Calculated properties

PBEsol+DMFT run on Ti2SbBi in R-3m finished: coefficient of the T-linear term in the electronic heat capacity = 12.016 mJ/(mol K²)
PET-MAD, harmonic, at constant volume, on a structure that the potential relaxed and DFT didn't run on Sc2MoN4 in Pmma finished: constant-volume heat capacity CV at 298 K (MLIP, harmonic approximation) = 128.1 J/(mol K)
r2SCAN run on Yb3Cu4Ge4 in Immm finished: convex hull distance ΔE_hull = 6 meV per atom, E_coh = 3.93 eV per atom, DOS at the Fermi level = 1.28 per eV per atom, unenhanced Sommerfeld coefficient γ = 33.1 mJ/(mol K²), crystallographic density Dx = 9.24 g/cm3, energy of formation including the spin-orbit interaction = -0.575 eV per atom
PBEsol+DMFT run on VMo in Pm-3m finished: coefficient of the T-linear term in the electronic heat capacity = 3.448 mJ/(mol K²)
PBEsol+DMFT run on MoIrCo2 in Ama2 finished: coefficient of the T-linear term in the electronic heat capacity = 16.220 mJ/(mol K²)
r2SCAN run on Ag3Zn in I4/mmm finished: convex hull distance ΔE_hull = 18 meV per atom, E_coh = 2.53 eV per atom, DOS at the Fermi level = 0.26 per eV per atom, unenhanced Sommerfeld coefficient γ = 2.48 mJ/(mol K²), crystallographic density Dx = 9.81 g/cm3
r2SCAN run on BaZn6Si2 in P4/mmm finished: convex hull distance ΔE_hull = 122 meV per atom, E_coh = 2.37 eV per atom, DOS at the Fermi level = 0.18 per eV per atom, unenhanced Sommerfeld coefficient γ = 3.87 mJ/(mol K²), crystallographic density Dx = 6.01 g/cm3
r²SCAN+U run on Mn3SiS2F6 in C2 finished: heat capacity Cv at 50 K = 54 J/(mol K), heat capacity Cv at 100 K = 121 J/(mol K), heat capacity Cv at 200 K = 204 J/(mol K), heat capacity Cv at 298 K = 244 J/(mol K), heat capacity Cv at 600 K = 282 J/(mol K), heat capacity Cv at 1000 K = 293 J/(mol K)
r²SCAN+U run on Rb2NaCoF6 in Immm finished: heat capacity Cv at 50 K = 62 J/(mol K), heat capacity Cv at 100 K = 133 J/(mol K), heat capacity Cv at 200 K = 199 J/(mol K), heat capacity Cv at 298 K = 223 J/(mol K), heat capacity Cv at 600 K = 242 J/(mol K), heat capacity Cv at 1000 K = 247 J/(mol K)
PBEsol run on HfZrC2 in P4/mmm finished: third-law entropy at 298.15 K = 71.56 J/(mol K)
r2SCAN run on Ti6Fe5Cu in Immm finished: convex hull distance ΔE_hull = 30 meV per atom, E_coh = 4.79 eV per atom, DOS at the Fermi level = 0.75 per eV per atom, unenhanced Sommerfeld coefficient γ = 21.2 mJ/(mol K²), crystallographic density Dx = 6.45 g/cm3
r2SCAN run on YCu4Al8 in I4/mmm finished: convex hull distance ΔE_hull = 0.0 meV per atom, E_coh = 4.07 eV per atom, DOS at the Fermi level = 0.25 per eV per atom, unenhanced Sommerfeld coefficient γ = 7.7 mJ/(mol K²), crystallographic density Dx = 4.77 g/cm3
r2SCAN run on Hf6RuZn5 in Cmmm finished: convex hull distance ΔE_hull = 27 meV per atom, E_coh = 4.64 eV per atom, DOS at the Fermi level = 0.19 per eV per atom, unenhanced Sommerfeld coefficient γ = 5.5 mJ/(mol K²), crystallographic density Dx = 11.84 g/cm3, energy of formation including the spin-orbit interaction = -0.325 eV per atom
r²SCAN+rVV10 run on GeNbTe in P4/nmm finished: convex hull distance ΔE_hull = 59 meV per atom, E_coh = 4.88 eV per atom, DOS at the Fermi level = 0.48 per eV per atom, unenhanced Sommerfeld coefficient γ = 3.36 mJ/(mol K²), crystallographic density Dx = 7.41 g/cm3, energy of formation including the spin-orbit interaction = -0.433 eV per atom
PBEsol run on CoRhSi4 in P4/mmm finished: mean linear thermal expansivity at 300 K = 8.630 ppm/K, Grüneisen γ(300 K) = 1.730, isobaric heat capacity at 300 K = 131.70 J/(mol K), third-law entropy at 298.15 K = 136.86 J/(mol K)
r²SCAN+U run on CaMn2PuO6 in R3 finished: convex hull distance ΔE_hull = 107 meV per atom, DOS at the Fermi level = 0.46 per eV per atom, unenhanced Sommerfeld coefficient γ = 10.8 mJ/(mol K²), crystallographic density Dx = 7.23 g/cm3, energy of formation including the spin-orbit interaction = -2.733 eV per atom
r2SCAN run on MnAgZn in P4/nmm finished: convex hull distance ΔE_hull = 34 meV per atom, E_coh = 2.56 eV per atom, DOS at the Fermi level = 0.41 per eV per atom, unenhanced Sommerfeld coefficient γ = 2.88 mJ/(mol K²), crystallographic density Dx = 8.27 g/cm3
r2SCAN run on LaRhCN in P4/nmm finished: convex hull distance ΔE_hull = 63 meV per atom, E_coh = 6.16 eV per atom, DOS at the Fermi level = 0.30 per eV per atom, unenhanced Sommerfeld coefficient γ = 2.84 mJ/(mol K²), crystallographic density Dx = 8.17 g/cm3
r2SCAN run on GdCo2SiC in Cmcm finished: convex hull distance ΔE_hull = 0.0 meV per atom, E_coh = 5.66 eV per atom, DOS at the Fermi level = 0.31 per eV per atom, unenhanced Sommerfeld coefficient γ = 3.60 mJ/(mol K²), crystallographic density Dx = 8.02 g/cm3
PET-OMAD-S (machine-learned potential) run on ordered SrBr0.5Cl1.5 in P-4m2 finished: mean linear thermal expansivity at 300 K = 26.12 ppm/K, Grüneisen γ(300 K) = 1.993, isobaric heat capacity at 300 K = 75.99 J/(mol K), third-law entropy at 298.15 K = 123.60 J/(mol K)
r²SCAN, quasi-harmonic to first order, at constant pressure, with the electrons' part, if any run on spinel CdAl2S4 in Fd-3m finished: CP (r²SCAN, T = 300 K) = 154.7 J/(mol K)
PBEsol+DMFT run on TiPt2Al5 in I4/mmm, -2.4% [100] uniaxial strain finished: coefficient of the T-linear term in the electronic heat capacity = 6.840 mJ/(mol K²)
PBEsol+DMFT run on TaTiW2 in Fm-3m finished: coefficient of the T-linear term in the electronic heat capacity = 11.436 mJ/(mol K²)
r2SCAN run on Mg4Pt7Si6 in Im-3m finished: convex hull distance ΔE_hull = 0.0 meV per atom, E_coh = 5.21 eV per atom, DOS at the Fermi level = 0.13 per eV per atom, unenhanced Sommerfeld coefficient γ = 5.1 mJ/(mol K²), crystallographic density Dx = 10.4 g/cm3, energy of formation including the spin-orbit interaction = -0.806 eV per atom
r²SCAN+rVV10 run on Pb2SbAt in R-3m finished: convex hull distance ΔE_hull = 0.0 meV per atom, DOS at the Fermi level = 0.007 per eV per atom, unenhanced Sommerfeld coefficient γ = 0.068 mJ/(mol K²), crystallographic density Dx = 8.51 g/cm3, energy of formation including the spin-orbit interaction = -0.183 eV per atom
r2SCAN run on MgNb2O6 (magnesium niobate) in Pbcn finished: S_vib(50 K) = 5.4 J/(mol K), S_vib(100 K) = 28.8 J/(mol K), S_vib(200 K) = 91.8 J/(mol K), S_vib(298 K) = 151.2 J/(mol K), S_vib(600 K) = 282.6 J/(mol K), S_vib(1000 K) = 390.6 J/(mol K)
r2SCAN run on Zr2IrAl in P21/m finished: convex hull distance ΔE_hull = 79 meV per atom, E_coh = 6.28 eV per atom, DOS at the Fermi level = 0.74 per eV per atom, unenhanced Sommerfeld coefficient γ = 7.00 mJ/(mol K²), crystallographic density Dx = 8.71 g/cm3, energy of formation including the spin-orbit interaction = -0.756 eV per atom
r2SCAN run on kesterite Cu2ZnGeS4 in I-4 finished: heat capacity Cv at 50 K = 49.6 J/(mol K), heat capacity Cv at 100 K = 104.0 J/(mol K), heat capacity Cv at 200 K = 160.0 J/(mol K), heat capacity Cv at 298 K = 180.0 J/(mol K), heat capacity Cv at 600 K = 194.4 J/(mol K), heat capacity Cv at 1000 K = 197.6 J/(mol K)
PBEsol+DMFT run on Ni4Rh5Zn in P4/mmm finished: coefficient of the T-linear term in the electronic heat capacity = 48.22 mJ/(mol K²)
r2SCAN run on 4H-gold finished: electron–phonon coupling constant λ = 0.23, partial λ of the lowest three phonon branches relative to λ_tot = 28 %, Tc = 0.00 K, superconducting Tc from anisotropic theory = 0.00 K, electronic heat capacity coefficient renormalised by electron-phonon coupling = 0.79 mJ/(K² mol of formula units), spin-summed density of states at the Fermi energy = 0.27 per eV per atom [measured: Au (Fm-3m): electron–phonon coupling constant = 0.13 (femtosecond pump-probe reflectivity), Sommerfeld coefficient = 0.7 mJ/(mol K²) (low-temperature specific heat)]
r2SCAN run on PdPt6Zn2 in C2/m finished: convex hull distance ΔE_hull = 63 meV per atom, E_coh = 4.84 eV per atom, DOS at the Fermi level = 0.88 per eV per atom, unenhanced Sommerfeld coefficient γ = 18.63 mJ/(mol K²), crystallographic density Dx = 17.47 g/cm3, energy of formation including the spin-orbit interaction = -0.259 eV per atom
r2SCAN run on Pt2Si3 in P63/mmc finished: convex hull distance ΔE_hull = 17 meV per atom, E_coh = 5.61 eV per atom, DOS at the Fermi level = 0.24 per eV per atom, unenhanced Sommerfeld coefficient γ = 2.85 mJ/(mol K²), crystallographic density Dx = 9.91 g/cm3, energy of formation including the spin-orbit interaction = -0.528 eV per atom